Computed values

According to DFT-r2SCAN, an interstitial Mg atom (Mg_i) in Ca4CuPd3 (Pmm2) (remark: with one Pd atom pushed out of its site, with the framework broken) has a Mg binding energy (one added atom) of -0.67 eV.